Computed values

HSE06+D3 run on O2 S1 (No. 19) (remark: doubtful: two programs disagree under rVV10) finished: unit cell volume = 226.1 Å³, number of formula units Z = 4
PBEsol run on B2 Fe3 Ni1 (No. 42) finished: unit cell volume = 208.1 Å³, number of atoms in the cell = 24